Simulation summary

crystal; functional; remark; total (electronic + ionic) dielectric constant of the film's bulk phase along the interface normal; bulk ε∞ of the film material along the surface normal
tetragonal LaOCl(001)/single-layer InSe; r²SCAN+rVV10; this method missed its lab check; 10.5; 3.95
cubic HfO₂(110)/body-centered cubic W(110); r²SCAN+rVV10; this method missed its lab check; 31.9; 4.93